First-principles data

## Nb3 Rh7 in C2/m
r²SCAN results
unit cell volume: 295.6 Å³
number of formula units Z: 2

## Ga1 H1 Na1 P1 in P6_3mc
vdW-DF-C09 results
unit cell volume: 137.4 Å³
number of atoms in the cell: 8

## As1 H6 N1 O4 in I-42d
r²SCANh results
unit cell volume: 446.4 Å³
number of atoms in the cell: 48

## Ge2 La5 Ru3 in I2_13
r²SCAN results
unit cell volume (Z = 4): 967.2 Å³

## RbCrI3 in C2/c
r²SCAN+rVV10 results
unit cell volume (Z = 8): 1512 Å³

## SiSb4Se7 in P-3m1
rev-vdW-DF2 results
unit cell volume: 310.7 Å³
number of formula units Z: 1
volume per atom: 25.89 Å³

## Janus SnSSe in P3m1
PBE+D3(BJ) results
unit cell volume (Z = 1): 72.08 Å³

## Ba4 Hf3 O12 Sn1 in P4/mmm
GGA-PBEsol results
unit cell volume (Z = 1): 284.0 Å³
volume per atom: 14.20 Å³

## Ag3 In2 Mg1 Y3 in Amm2
r²SCAN results
unit cell volume (18 atoms): 419.0 Å³

## Ba1 Fe4 Mn1 O8 in P-62m
r²SCAN+U results
unit cell volume: 184.7 Å³
number of atoms in the cell: 14

## Be2 C4 Hf3 in Pnnm
r²SCAN results
unit cell volume (18 atoms): 201.2 Å³

## As3 Sr1 in C2/m
r²SCAN results
unit cell volume: 415.8 Å³
number of atoms in the cell: 16

## rutile CuF2 in P4_2/mnm
MACE-MPA-0 (machine-learned potential) results
unit cell volume: 70.44 Å³
number of atoms in the cell: 6
volume per atom: 11.74 Å³

## Mn1 O4 P1 in I-4
r²SCAN+U results
unit cell volume: 158.2 Å³
number of formula units Z: 2
volume per atom: 13.18 Å³

## Ge1 Mg2 N4 Si1 in P2_1
PET-OMAD-S (machine-learned potential) results
unit cell volume: 179.4 Å³
number of formula units Z: 2

## Hg1 Pd1 Sc4 in P4/mmm
TM results
unit cell volume: 127.8 Å³
number of atoms in the cell: 6